Sc3Ru2Ge3 [Cmcm, no. 63] by DFT-r2SCAN -> plasma frequency 2.18 eV, rms Fermi velocity 2.94 ×10⁵ m/s, resistivity times mean free path 32.2 ×10⁻¹⁶ Ω m², lowest plasma frequency 1.53 eV, highest plasma frequency 2.85 eV, resistivity times mean free path along best axis 20.0 ×10⁻¹⁶ Ω m²
Ti3Al [P63/mmc], Ti 2p core level, reference: titanium, in space group 194 by DFT-r2SCAN -> binding energy from the Fermi level 453.47 eV, binding energy shift -0.33 eV, initial state part of the shift -0.34 eV, screening part of the shift 0.01 eV
PdCuZnGa [F-43m, no. 216] by DFT-r2SCAN -> mean Bader charge (Pd) -0.71 e, mean Bader charge (Cu) -0.04 e, mean Bader charge (Zn) 0.39 e, mean Bader charge (Ga) 0.37 e
Ge0.381Ti0.619O2 [P42/mnm], random alloy by DFT-r2SCAN -> mixing energy 20.8 meV/atom, interaction parameter 0.265 eV per shared site, density 4.94 g/cm³, volume above Vegard's law 0.3 %